Simulation summary

Q: What does DFT (r2SCAN) give for tetragonal Cu2In9O2N6 (space group I-4m2, no. 119)?
A: The intermediate-to-maximum principal plasma frequency ratio is 1, the solar absorption efficiency of a flat surface is 66 %, the visible light transmittance of a film 200 nm thick is 1 %, the plasmonic FOM (−Re ε/Im ε) at 555 nm is 0.00, the reflectivity R(λ = 555 nm) is 22 % and the polarised reflectance contrast ΔR at 555 nm is 2 points.

Task: estimate the DFT (r2SCAN) result for Ti4O3NF4 (space group P4/mmm).
Answer: intermediate-to-maximum principal plasma frequency ratio 0.92, solar absorption efficiency of a flat surface 53 %, plasmonic FOM (−Re ε/Im ε) at 555 nm 0.07, reflectivity R(λ = 555 nm) 24 % and polarised reflectance contrast ΔR at 555 nm 32 points